Computed values

| formula | space group | method | result |
|---|---|---|---|
| Ga2TeSe2 | Cc | r2SCAN+rVV10 | me* (4° from [100]) 0.23 m₀; electron effective mass along b 0.30 m₀; electron m* at 4° relative to the a–b plane normal 0.53 m₀ |
| cuprosklodowskite (CuU2Si2O10(OH)2·6H2O) | - | r2SCAN | electron effective mass along b 9.9 m₀ |
| Mn6O5F7 | P1 | r2SCAN+U | me* along [1−10] 2.4 m₀; electron effective mass along a direction 12° from [110] 9.2 m₀ |
| ZnNi9O10 | P-1 | r2SCAN+U | electron effective mass along a direction 7° from [10−1] 0.35 m₀; conduction-band effective mass normal to that direction 0.34 m₀ |
| Rb2BaUTe4 | P2/m | r2SCAN+rVV10 | electron effective mass along b 2.1 m₀; electron effective mass me* at 5° from c 22 m₀ |
| Sr4PdIr2O9 | P1 | r2SCAN | electron effective mass along a 4.6 m₀ |
| FrVI3 | P63/mmc | r2SCAN+U+rVV10 | in-plane (ab) electron effective mass 3.6 m₀; effective electron mass in the c direction 3.1 m₀ |
| KNaSnF6 | P312 | r2SCAN | in-plane (ab) electron effective mass 0.74 m₀; effective electron mass in the c direction 0.80 m₀ |
| Fe(NH3)2PO4 | Pnma | r2SCAN+U | electron effective mass along b 45 m₀ |
| LaZn3Sb3 | P6_3/mmc | r2SCAN+rVV10 | in-plane (ab) electron effective mass 0.42 m₀; effective electron mass in the c direction 1.1 m₀ |
| Ca2TeI2 | P-3m1 | r2SCAN+rVV10 | in-plane (ab) electron effective mass 0.46 m₀; effective electron mass in the c direction 0.91 m₀ |
| Rb2OsCl4F2 | I4/mmm | r2SCAN+rVV10 | in-plane (ab) electron effective mass 30 m₀ |
| Na17Al5O16 | Cm | r2SCAN | electron effective mass along b 0.43 m₀; electron m* at 11° relative to the a–b plane normal 0.44 m₀; me* (11° from [100]) 0.45 m₀ |
| Rb2HfBr5F | I4mm | r2SCAN+rVV10 | in-plane (ab) electron effective mass 1.0 m₀ |
| ordered Rb0.5Na0.5InBr2 | P2/m | r2SCAN+rVV10 | electron effective mass along a direction 10° from [101] 0.49 m₀; electron effective mass along b 0.69 m₀; electron effective mass along a direction 9° from [10−1] 1.1 m₀ |
| RbPtAtO6 | P312 | r2SCAN | in-plane (ab) electron effective mass 5.0 m₀; effective electron mass in the c direction 2.3 m₀ |